Simulation summary

## Ta4MoFe3 [Pmmm, orthorhombic]
r²SCAN results
unit-cell volume: 119.4 Å³
number of formula units Z: 1

## TaTi4C5 [I4/m]
GGA-PBEsol results
unit-cell volume (Z = 2): 202.5 Å³

## FeCo3 [Pmm2, orthorhombic]
CHGNet 0.3.0 (machine-learned potential) results
unit-cell volume: 43.69 Å³
number of formula units Z: 1

## KFeI4 [P-4, tetragonal]
GGA-PBEsol results
unit-cell volume: 242.9 Å³
number of atoms in the cell: 6
volume per atom: 40.49 Å³

## ScMnNi2P2 [Pmc21]
PET-OMat-S (machine-learned potential) results
unit-cell volume (12 atoms): 155.0 Å³
volume per atom: 12.92 Å³

## InSb3N2As2 [P3m1, trigonal]
HSE results
unit-cell volume: 227.1 Å³
number of formula units Z: 1

## marcasite FeTe2 [Pnnm]
r2SCANh results
unit-cell volume: 127.1 Å³
number of atoms in the cell: 6

## Co2Si [Fm-3m, cubic]
LDA results
unit-cell volume (Z = 4): 138.3 Å³

## Ni3Cm4O9 [C2/m, monoclinic]
r²SCAN results
unit-cell volume: 410.9 Å³
number of atoms in the cell: 32
volume per atom: 12.84 Å³

## Mg8Al8O7N8Se [P1, triclinic]
HSE results
unit-cell volume (Z = 1): 371.8 Å³

## Sc4InN2S [P-6m2]
LDA results
unit-cell volume (Z = 1): 119.9 Å³

## zinc blende BeSe
r²SCAN results
unit-cell volume (8 atoms): 137.6 Å³

## SnSi2Ge3 [Cm]
GGA-PBEsol results
unit-cell volume (Z = 2): 280.6 Å³

## La3MnInS7 [P6_3, hexagonal]
r²SCAN results
remark: not the ground state
unit-cell volume: 576.6 Å³
number of atoms in the cell: 24
volume per atom: 24.03 Å³

## Li2TlPb [Fm-3m, cubic]
GGA-PBE results
unit-cell volume (Z = 4): 350.5 Å³
volume per atom: 21.90 Å³

## CaScS2 [R-3m, rhombohedral]
r²SCAN results
unit-cell volume (hexagonal axes, 12 atoms): 239.6 Å³
volume per atom: 19.97 Å³

## TaRuSb [F-43m]
rev-vdW-DF2 results
unit-cell volume (Z = 4): 233.8 Å³
volume per atom: 19.48 Å³

## Si9O4N7 [P2_1, monoclinic]
r²SCAN results
unit-cell volume: 1006 Å³
number of atoms in the cell: 80

## B6N3AsP2 [Cm, monoclinic]
GGA-PBEsol results
unit-cell volume (24 atoms): 212.0 Å³
volume per atom: 8.833 Å³

## Cu2(BO3)(NO3) [C2, monoclinic]
r2SCAN+U results
unit-cell volume: 203.6 Å³
number of atoms in the cell: 20

## CaCu2Zn3 [P6/mmm, hexagonal]
r²SCAN results
unit-cell volume: 96.36 Å³
number of formula units Z: 1
volume per atom: 16.06 Å³

## LaCuZn2Si [Imm2, orthorhombic]
PET-OMAD-S (machine-learned potential) results
unit-cell volume (Z = 2): 176.1 Å³

## Nb2Sn [Cmmm, orthorhombic]
optB88-vdW results
unit-cell volume: 234.4 Å³
number of formula units Z: 4

## CaTiPt2Ge [I-4m2, tetragonal]
HSE results
unit-cell volume (10 atoms): 189.4 Å³
volume per atom: 18.94 Å³

## Ti2Ir5ZnB2 [P4/mbm]
r²SCAN results
unit-cell volume (20 atoms): 255.0 Å³

## TlMgCl3 [Pnma]
r2SCAN+rVV10 results
unit-cell volume: 484.8 Å³
number of formula units Z: 4

## CsAg2Cl2Br [P21/m]
GGA-PBEsol results
unit-cell volume: 357.3 Å³
number of formula units Z: 2
volume per atom: 29.78 Å³

## MoP [P-6m2]
revPBE results
unit-cell volume (Z = 1): 29.34 Å³

## MgZnHf4N6I2 [I4/mmm, tetragonal]
GGA-PBEsol results
unit-cell volume (28 atoms): 411.3 Å³

## Ta2FeNi4 [C2/m]
r²SCAN results
unit-cell volume (14 atoms): 175.3 Å³
volume per atom: 12.52 Å³

## CuInBr4 [C2/m, monoclinic]
PBEsol+D3(BJ) results
unit-cell volume (Z = 2): 296.3 Å³

## Co3Al2Si [P4/mmm]
GGA-PBEsol results
unit-cell volume: 65.87 Å³
number of atoms in the cell: 6
volume per atom: 10.98 Å³